the calcium magnesium copper phosphide Ca2Mg2CuP3 [P63/mmc] (for T = 300 K) was studied in DFT (r2SCAN), where its lattice thermal conductivity equals 5.3 W/(m K), its isotopically pure lattice thermal conductivity equals 5.4 W/(m K), its lattice thermal conductivity in 100 nm grains equals 3.9 W/(m K), its lattice thermal diffusivity equals 2.9 mm²/s, its isochoric heat capacity equals 1.85 MJ/(m³ K) and its heat capacity weighted anharmonic linewidth percent of frequency equals 1.3.
Within DFT (r2SCAN), MgPd3In3 [R-3m] is found to have an interband ε2 (0.5 eV) of 52, an interband ε2 (0.75 eV) of 17, an interband ε2 (1 eV) of 8.5, an interband ε2 (1.25 eV) of 7.8, an interband ε2 (1.5 eV) of 6.0 and an interband ε2 (2 eV) of 6.3.
the NbO (110)/Bi2O2Se (103) interface was studied in r2SCAN+rVV10 (remark: this method failed a lab check: work of separation), where its work of separation equals 1.84 J/m².
Within DFT (r2SCAN), YMoN3 [P21/m] (at 600 K) is found to have a lattice thermal conductivity (a) of 5.4 W/(m K), a lattice thermal conductivity (b) of 10 W/(m K) and a lattice thermal conductivity (c) of 5.0 W/(m K).
MgHf intermetallic [Pmmn] was studied in DFT (r2SCAN), where its reflectance (450 nm) equals 58 %, its reflectance (550 nm) equals 60 %, its reflectance (633 nm) equals 60 % and its reflectance (650 nm) equals 61 %.
Within hybrid DFT (HSE06), the (110) surface of AgCd2AlS4 [I-42m] (ending in AgAlS2 over S, from the bulk band edges) is found to have a surface electron affinity of 4.2 eV.
Within HSEsol, Cs2HgIBr3 [P21/m] is found to have a theoretical least direct gap of 3.54 eV, a theoretical band gap with spin-orbit coupling of 3.34 eV, a density of 4.63 g/cm³ and an energy above competing phases of 4 meV/atom.
Within DFT (r2SCAN), RbOH [Cmc21] is found to have a largest Pockels coefficient of 1.99 pm/V, a largest n3r of 7.72 pm/V and a largest n3r over the permittivity along the field of 0.88 pm/V.
Within DFT (r2SCAN), Ga4Cd3CaBa4Na4Se16 [I-4] is found to have a net moment of 0.0 μB per atom.
Within DFT (r2SCAN), a (1 0 1) slab of cerium iridium germanide CeIrGe [Pnma] (remark: on (101), O next to Ce, H to Ce and Ir) is found to have a barrier to splitting adsorbed H2O in r2SCAN of 0.08 eV and an energy of H2O's fragments side by side in r2SCAN of -1.84 eV.
KCaRhCl6 [P-31c] was studied in r2SCAN+rVV10, where its energy above hull equals 45 meV/atom, its cohesive energy equals 3.71 eV/atom and its density equals 2.64 g/cm³.
Within r2SCAN + SOC, Mo2CuSbO8 [C2/c] (remark: The undoped crystal's own electrons and holes change the coefficient by 10 μV/K or more up to 10¹⁹ per cm³ at 600 K and up to 10²⁰ at 900 K, and the second set's often at heavier doping and lower temperature too. Those values, of which some even have their sign reversed, hang on the gap, and on giving electrons and holes the same relaxation time. r2SCAN usually makes a gap too narrow. HSE06 gives these bands a gap of 1.51 eV; The holes are so heavy that they may hop rather than move in bands, which the calculation assumes) is found to have a undoped carriers of each sign (600 K) of 1.1e+18 per cm³ and a undoped carriers of each sign (900 K) of 2.2e+19 per cm³.
GaY4PTe2 [P2/m] was studied in r2SCAN+rVV10, where its shear modulus equals 42.1 GPa, its Young's modulus equals 105 GPa, its Poisson ratio equals 0.25, its density equals 5.55 g/cm³, its hydrostatic bulk modulus equals 68.7 GPa and its universal anisotropy index equals 1.1.
Within DFT (r2SCAN), Y3Cr8Al28 intermetallic [C2/m] is found to have a largest spin moment within a sphere of 2.75 μB.
Within DFT (r2SCAN), La4Ni3Zn intermetallic [Pmm2] is found to have a shear modulus of 8.3 GPa, a Young's modulus of 23.5 GPa, a Poisson ratio of 0.42, a density of 6.90 g/cm³, a hydrostatic bulk modulus of 49.7 GPa and a universal anisotropy index of 1.9.
Within r2SCAN+U shifted to the HSE06 gap, the bismuth nickel indium oxide Bi2NiInO6 [Pc] is found to have a refractive index at 589 nm (nearly perpendicular to the bc plane) of 2.16, a refractive index at 589 nm (at 5° from c) of 2.22 and a refractive index at 589 nm (along b) of 2.29.
Ca3Mg2Zn7 [R-3m] was studied in DFT (r2SCAN), where its field gradient Vzz (Mg) equals -0.49 ×10²¹ V/m², its field gradient's asymmetry (Mg) equals 0.00, its quadrupole coupling size (Mg) equals 2.33 MHz and its highest NQR line (Mg) equals 0.700 MHz.
the iron nickel germanide FeNi6Ge [P4/mmm] was studied in DFT (r2SCAN) (remark: metallic, and in good metals electrons carry most of the heat), where its bulk over shear modulus equals 2.12, its longitudinal sound speed equals 6.14 km/s, its transverse sound speed equals 3.31 km/s, its mean sound speed equals 3.69 km/s, its Debye temperature equals 494 K and its minimum lattice thermal conductivity equals 1.4 W/(m K).
Within an optimally tuned hybrid (PBE-based), GaCuTeSe [I212121] is found to have a tuned share of exact exchange at short range of 26.8 % and a spread of the Wannier function that it's tuned on of 0.77 Å².
Ru2RhPt intermetallic [Pmma] was studied in DFT (r2SCAN), where its mean Bader basin volume (Ru) equals 13.2 Å³, its mean Bader basin volume (Rh) equals 13.7 Å³ and its mean Bader basin volume (Pt) equals 15.8 Å³.
La3N2Cl3 [Cmcm] was studied in r2SCAN+rVV10 shifted to the HSE06 gap, where its refractive index at 589 nm (along a) equals 2.30, its refractive index at 589 nm (along b) equals 2.24 and its refractive index at 589 nm (along c) equals 2.40.
Within r2SCAN+U, the potassium magnesium molybdenum fluoride KMg2MoF8 [C2/m] is found to have an energy above hull of 91 meV/atom and a density of 3.20 g/cm³.
Within r2SCAN+U+rVV10, VCs2Br5Cl [Fmm2] is found to have a mean electron mass of 2.30 electron masses.
C6H14Mo2N2O8S4Zn [P21] was studied in hybrid DFT (HSE06), where its theoretical least direct gap equals 3.68 eV and its theoretical band gap with spin-orbit coupling equals 3.66 eV.